Computed values

Within r2SCAN+U, NiFe2Ti3(PO4)6 (space group P1) is found to have a unit cell volume of 437.0 Å³ and a number of formula units Z of 1.
SrNi5 (space group P6/mmm, #191) was studied in PET-OMat-S (machine-learned potential), where its cell volume (Z = 1) equals 86.27 Å³.
ordered Sn0.25Si0.75 (space group Pmma, #51) was studied in PET-OMAD-S (machine-learned potential), where its unit cell volume equals 183.4 Å³, its number of atoms in the cell equals 8 and its volume per atom equals 22.93 Å³.
Within HSE06, NiCu2 (space group I4/mmm) is found to have a conventional cell volume of 68.22 Å³ and a number of formula units Z of 2.
Within GFN1-xTB (tight binding), CuPt-ordered Ga2PAs is found to have a cell volume (hexagonal axes) of 278.3 Å³, a number of formula units Z of 3 and a volume per atom of 23.19 Å³.
Na2Ag2NiCl6 (space group C2/m) was studied in r2SCAN+U+rVV10, where its volume of the conventional unit cell equals 468.8 Å³ and its number of formula units Z equals 2.
Sr2Ru4Si3Ge (space group Amm2, #38) was studied in MACE-MPA-0 (machine-learned potential), where its cell volume (20 atoms) equals 386.5 Å³ and its volume per atom equals 19.32 Å³.
As2O3 (space group P-421c) was studied in PBEsol, where its cell volume V equals 313.5 Å³, its number of formula units Z equals 4 and its volume per atom equals 15.68 Å³.
Within PBEsol, Ga4GeO4 (space group Cmc21, #36) is found to have a unit cell volume (Z = 4) of 608.6 Å³.
K2WO2F4 (space group C2/m, #12) was studied in SCAN+rVV10, where its cell volume equals 261.4 Å³ and its number of formula units Z equals 2.
Ag6Ni2RhAu3 (space group Cmmm, #65) was studied in HSE06, where its unit cell volume (Z = 2) equals 386.2 Å³ and its volume per atom equals 16.09 Å³.
Within PET-OMat-S (machine-learned potential), MnFeNi6 (space group P4/mmm, #123) is found to have a unit cell volume (8 atoms) of 89.21 Å³ and a volume per atom of 11.15 Å³.
Within PBEsol, LiAlO2 (space group Pna21) is found to have a unit cell volume (Z = 4) of 161.6 Å³.
MnFe3Al4 (space group P4/mmm, #123) was studied in r2SCAN, where its unit cell volume equals 104.3 Å³ and its number of atoms in the cell equals 8.
Sc5Pt9ZnSn4 (space group I-4, #82) was studied in r2SCAN, where its unit cell volume (38 atoms) equals 683.2 Å³.
Cu8Ge3 (space group R-3c) was studied in r2SCAN+rVV10, where its cell volume (hexagonal axes, 132 atoms) equals 1655 Å³.
Within r2SCAN+D4, As4S4 (space group C2/c, #15) is found to have a conventional cell volume of 813.1 Å³ and a number of atoms in the cell of 32.
W3Nb3Co7 (space group R3m, #160) was studied in PBEsol, where its cell volume (hexagonal axes) equals 497.5 Å³ and its number of formula units Z equals 3.
BaS2 (space group C2/c, #15) was studied in LDA, where its volume of the conventional unit cell equals 330.0 Å³ and its number of formula units Z equals 4.
zircon LuVO4 was studied in r2SCAN+D3(BJ)-ATM+SOC, where its volume of the unit cell equals 303.8 Å³ and its number of formula units Z equals 4.
Within PBEsol, Co8Ni12Cu3B6 (space group Fm-3m, #225) is found to have a unit cell volume of 1100 Å³, a number of atoms in the cell of 116 and a volume per atom of 9.480 Å³.
Within PBEsol+D3(BJ), Cd2SeTe (space group P-4m2) is found to have a cell volume V of 119.4 Å³ and a number of atoms in the cell of 4.
Cu2CdSnTe4 (space group Fmm2, #42) was studied in r2SCAN, where its unit-cell volume (32 atoms) equals 968.3 Å³ and its volume per atom equals 30.26 Å³.
Within r2SCAN+rVV10, ZnRh2SiS6 (space group P-31c) is found to have a unit cell volume (20 atoms) of 345.0 Å³.
Li2CeSi2 (space group I4/mmm, #139) was studied in PBE, where its unit-cell volume equals 187.4 Å³ and its number of formula units Z equals 2.
Within PBEsol, Ta2Mn3Al (space group Cmmm, #65) is found to have a cell volume V (12 atoms) of 160.1 Å³.
LaTl2BiSe4 (space group P2/m) was studied in SOGGA11, where its unit-cell volume (8 atoms) equals 246.3 Å³ and its volume per atom equals 30.79 Å³.
Cu2GaAlTe4 (space group C2) was studied in r2SCAN+rVV10, where its volume of the unit cell equals 862.7 Å³ and its number of formula units Z equals 4.
Within PBE, NbCrCN (space group P3m1) is found to have a unit cell volume of 38.93 Å³, a number of atoms in the cell of 4 and a volume per atom of 9.733 Å³.
Within LDA, Ti3CuN2 (space group P63/mmc, #194) is found to have a cell volume V of 131.6 Å³, a number of formula units Z of 2 and a volume per atom of 10.97 Å³.
Within r2SCAN+rVV10, TlGeF7 (space group P2/m) is found to have a conventional cell volume of 117.5 Å³ and a number of atoms in the cell of 9.
Within rVV10, YHI2 (space group P63/mmc, #194) is found to have a unit cell volume of 215.1 Å³, a number of atoms in the cell of 8 and a volume per atom of 26.88 Å³.